First-principles data

DFT-PBE predicts that tetragonal ordered MgS0.5Se0.5 (space group P-4m2, no. 115) has a volume of the unit cell of 99.62 Å³ and a number of atoms in the cell of 4.

PET-OMat-S (machine-learned potential) predicts that hcp Y has a volume of the conventional unit cell (2 atoms) of 65.71 Å³.

DFT-HSE06 gives monoclinic Zr2TaCN (space group C2, no. 5) a cell volume V of 277.4 Å³ and a number of formula units Z of 4.

DFT-r2SCAN gives tetragonal YSc2N3 (space group I4/mmm, no. 139) a cell volume V of 151.6 Å³ and a number of atoms in the cell of 12.

DFT (LDA) gives La3NiAl3Ge2 (space group P-62m) a cell volume V of 188.6 Å³ and a number of formula units Z of 1.

DFT-HSE06 gives orthorhombic PbHfSe3 (space group Amm2, no. 38) a unit cell volume (Z = 2) of 288.0 Å³.

DFT-PBE gives hexagonal CdAs (space group P63/mmc, no. 194) a volume of the conventional unit cell (Z = 2) of 93.24 Å³.

DFT-PBEsol predicts that cubic Ta4InTe4Se4 (space group F-43m, no. 216) has a conventional cell volume (52 atoms) of 1329 Å³.

DFT-HSE06 gives Ga3Al2P2Sb3 (space group I-4m2) a unit cell volume of 506.4 Å³ and a number of formula units Z of 2.

DFT-HSE06 predicts that rhombohedral Y2CS (space group R-3m, no. 166) has a unit cell volume (hexagonal axes) of 226.8 Å³, a number of atoms in the cell of 12 and a volume per atom of 18.90 Å³.

HSE06+D3 gives Ga2S3 (space group I-4m2) a cell volume V of 215.6 Å³, a number of atoms in the cell of 10 and a volume per atom of 21.56 Å³.

DFT-r2SCAN gives trigonal KHg(SO4)2 (space group P-3, no. 147) a cell volume of 174.8 Å³ and a number of atoms in the cell of 12.